Task: estimate the PET-OMat-S (machine-learned potential) result for monoclinic NiSi₂ in No. 12.
Answer: cell volume 158.5 Å³ and number of formula units Z 4